Computed values

Task: estimate the PET-OMat-S (machine-learned potential) result for intermetallic Co2PdCu2 (#12).
Answer: volume of the unit cell 122.2 Å³ and number of atoms in the cell 10

Task: estimate the PBE result for intermetallic NaAlSn2 (#122).
Answer: cell volume 906.2 Å³ and number of formula units Z 8

Q: What does r2SCAN give for strontium nickel platinum silicide (Sr2NiPt3Si4) (#115)?
A: The unit cell volume is 179.0 Å³ and the number of atoms in the cell is 10.

Task: estimate the HSE12s result for GaIn3N3As (#156).
Answer: cell volume V 134.5 Å³ and number of formula units Z 1

Task: estimate the PBE+D3(BJ) result for InAl3As2P2 (#5).
Answer: volume of the conventional unit cell 362.5 Å³ and number of formula units Z 2

Task: estimate the r2SCAN result for Si4GeC2Sn (#6).
Answer: cell volume 131.4 Å³ and number of formula units Z 1

Task: estimate the HSE06+D3 result for GeSbSe (C2/m).
Answer: cell volume 341.8 Å³ and number of formula units Z 4

Q: What does r²SCAN+U+rVV10 give for Cu2GeF8 (#12)?
A: The unit cell volume is 253.7 Å³, the number of formula units Z is 2 and the volume per atom is 11.53 Å³.

Task: estimate the MACE-MPA-0+D3(BJ) (machine-learned potential) result for ordered Si0.75Ge0.25O2 (#12).
Answer: volume of the unit cell (24 atoms) 200.3 Å³

Task: estimate the PBE result for strontium nickel phosphide (SrNi5P3) (#63).
Answer: unit-cell volume (36 atoms) 491.0 Å³

Q: What does r2SCAN give for strontium lanthanum oxide (Sr3La2O5) (#139)?
A: The unit cell volume (20 atoms) is 342.4 Å³ and the volume per atom is 17.12 Å³.

Q: What does PET-OMat-S (machine-learned potential) give for ordered Mg0.25Hg0.75Se0.5Te0.5 (#35)?
A: The unit cell volume (16 atoms) is 526.7 Å³.

Task: estimate the r2SCAN result for lanthanum titanium nickel oxide (La2TiNiO6) (#225).
Answer: unit cell volume 475.6 Å³ and number of formula units Z 4

Task: estimate the HSE06+D3 result for Zn(OH)2 (P212121).
Answer: unit cell volume 205.8 Å³ and number of formula units Z 4

Task: estimate the r²SCAN+rVV10 result for rocksalt zirconium(III) nitride.
Answer: volume of the conventional unit cell 95.92 Å³ and number of atoms in the cell 8

Task: estimate the PET-MAD-S 1.6 (machine-learned potential) result for GeMoS4 (#74).
Answer: cell volume 479.2 Å³ and number of formula units Z 4